Simulation summary

DFT (r2SCAN) run on Zr₃PdCu₂ [P4/mmm, No. 123] finished: nearest-neighbour Zr–Cu distance = 2.81 Å, nearest-neighbour Zr–Pd distance = 2.89 Å
DFT (r2SCAN) run on hexagonal manganese arsenide finished: first moment of the normalized manganese partial phonon density of states = 173 cm⁻¹, first moment of the normalized arsenic partial phonon density of states = 150 cm⁻¹
DFT (r2SCAN) run on SrZrGe2O7 [C2] finished: maximum longitudinal piezoelectric modulus e = 0.87 C m⁻², maximum longitudinal piezoelectric strain constant = 7.1 pC/N, maximum piezoelectric strain constant in shear = 15.0 pC/N, absolute value of the hydrostatic piezoelectric modulus d_h = 2.9 pC/N, piezoelectric voltage constant g_33 maximized over crystal orientation = 59.6 mV m/N, max. coupling kt² = 3.6 %
r2SCAN with HSE06 band edges run on calcium cyanamide (CaCN₂) [R3̄m, No. 166], substitutional Li impurity at the Ca site (LiCa) (remark: further charges may be stable) finished: acceptor ionization energy (0/1-) = 0.95 eV, (0/1-) acceptor level below the conduction band = 3.87 eV
rVV10 run on magnesium molybdate (MgMoO₄) [Cmcm, No. 63] finished: m_h* (harmonic average over directions) = 1.424 m_e, G_H = 41.01 GPa, modulus of elasticity (Hill average) = 101.2 GPa, Poisson's ratio ν_H in the Hill approximation = 0.233, aggregate compressional wave velocity V_P = 5.552 km/s
DFT (r2SCAN) run on LiLu₂Ir [Fm3̄m, No. 225] finished: ħω_p = 4.37 eV, rms band velocity at the Fermi level = 5.72 ×10⁵ m/s, ρ_0λ product = 14.8 ×10⁻¹⁶ Ω m²
r2SCAN+U+rVV10 run on FeTa₂F₁₂ [P1̄, No. 2] finished: dω/dP of the highest-frequency phonon = 1.2 cm-1/GPa, Gruneisen parameter of the highest phonon mode = 0.04, lowest mode gamma of vibrations at 50 cm-1 or higher = -0.3, incompressibility = 23 GPa
DFT (r2SCAN) run on Cr₂PdC [R3m, No. 160] finished: unscreened free-electron (Drude) plasma energy = 3.60 eV, smallest principal Drude plasma energy ħω_p = 3.07 eV, lowest volume plasmon energy E_p = 11.27 eV, −Re(ε)/Im(ε) at a wavelength of 633 nm = 0.10, solar absorptance α_s (opaque) = 41 %, visible light transmittance of a 10 nm film = 23 %